Compound, Symmetry, Method, Unit-cell volume [Å³], Number of formula units Z
manganese vanadium lead oxide Mn2VPb2O8, "P2_1/m, No. 11", PBE+U, 413.4, 2